{"compound": "Cu3NbSe3Te", "space_group": "R3m, No. 160", "method": "r2SCAN meta-GGA", "volume of the conventional unit cell (hexagonal axes) [Å³]": 567.4, "number of formula units Z": 3}